Within LAK, AgIn2 (space group Fm-3m, no. 225) is found to have a conventional cell volume of 323.0 Å³, a number of formula units Z of 4 and a volume per atom of 26.92 Å³.